Simulation summary

TaNi$_3$–F-terminated diamond(111) interface by r2SCAN meta-GGA → interfacial energy γ -3.02 J/m²
Bi on InAs(001) by r2SCAN meta-GGA → interfacial energy γ 0.56 J/m²
IrSn$_2$–ZnO(000-1) interface by r2SCAN meta-GGA → interfacial energy γ 1.26 J/m²
PtTe$_2$–AlGaAs$_2$(110) interface by r2SCAN meta-GGA → interfacial energy γ 0.40 J/m²
W$_2$B–Ga$_2$AsSb(001) interface by r2SCAN meta-GGA → interfacial energy γ 2.08 J/m²
Rh$_2$Ge–CdTe(110) interface by r2SCAN meta-GGA → interfacial energy γ 0.91 J/m²
V on β-Ga2O3(010) by r2SCAN meta-GGA → interfacial energy γ -1.19 J/m²
WC on α-Ga2O3(0001) by r2SCAN meta-GGA → interfacial energy γ 1.13 J/m²
HfMo$_2$–ZnO(10-10) interface by r2SCAN meta-GGA → interfacial energy γ -1.79 J/m²
Cu–BP(001) interface by r2SCAN meta-GGA → interfacial energy γ 1.35 J/m²
Re on AlP(110) by r2SCAN meta-GGA → interfacial energy γ 1.46 J/m²
Nb$_4$N$_5$–AlN(000-1) interface by r2SCAN meta-GGA → interfacial energy γ 1.23 J/m²